Calculated properties

| Formula | Symmetry | Case | Functional | ⟨δ⟩ relative to Ir metal [mm/s] |
|---|---|---|---|---|
| RhIr3ZnB3 | Pmmm, No. 47 | 193Ir Mössbauer spectroscopy | r²SCAN | -0.40 |